First-principles data

r²SCAN+U predicts that Li3Fe2RhO6 (C2/m) has an energy above the convex hull of 3 meV atom⁻¹ and a mass density of 5.01 g/cm3.
r²SCAN+rVV10 predicts that ZrP₂S₆ (R3) has an energy above the convex hull of 11 meV atom⁻¹, an atomization energy per atom of 4.29 eV/atom and a mass density of 2.70 g/cm3.
r²SCAN+rVV10 predicts that FrNi2Te3 (P-3m1) has an energy above the convex hull of 36 meV atom⁻¹, a mass density of 6.44 g/cm3 and a formation energy with SOC of -0.441 eV/atom.
r²SCAN+U gives Ca₂CrAsO₆ (P2₁/m) an energy above the convex hull of 108 meV atom⁻¹ and a mass density of 4.75 g/cm3.
r2SCAN meta-GGA gives Y2CuB4O10 (P21/c) an energy above the convex hull of 3 meV atom⁻¹, an atomization energy per atom of 6.69 eV/atom and a mass density of 4.78 g/cm3.
r²SCAN+U gives Li₂MgPuO₄ (I4̄m2) an energy above the convex hull of 97 meV atom⁻¹ and a mass density of 6.54 g/cm3.
r²SCAN+rVV10 predicts that CsLiNpSe₃ (Cmcm) has an energy above the convex hull of 0.0 meV atom⁻¹, an atomization energy per atom of 4.20 eV/atom, a mass density of 5.73 g/cm3 and a formation energy with SOC of -1.608 eV/atom.
r2SCAN meta-GGA gives Ba₄RuRe₂O₁₂ (R3̄m) an energy above the convex hull of 0.0 meV atom⁻¹, an atomization energy per atom of 5.77 eV/atom, a mass density of 7.77 g/cm3 and a formation energy with SOC of -2.419 eV/atom.